1. monoclinic Gd₃BiO₃ (100)/cubic TiCoSb (110): r2SCAN+rVV10 interface separation energy 2.05 J m-2, d_min (film–substrate) 1.94 Å, interface dipole potential -1.31 eV